We ran optB86b-vdW on orthorhombic TaMoN₂ in No. 51 and found that its conventional cell volume is 83.14 Å³, its number of atoms in the cell is 8 and its volume per atom is 10.39 Å³.
We ran LDA on trigonal RbScTe₂ in No. 164 and found that its conventional cell volume (Z = 1) is 127.9 Å³.
We ran Stillinger-Weber (force field) on tetragonal Cd₃Hg₂S₅ in No. 119 and found that its conventional cell volume is 499.1 Å³ and its number of formula units Z is 2.
When tetragonal CaVO₂H in No. 123 is calculated with HSE06 (remark: not the ground state; doubtful), the conventional cell volume is 50.73 Å³ and the number of formula units Z is 1.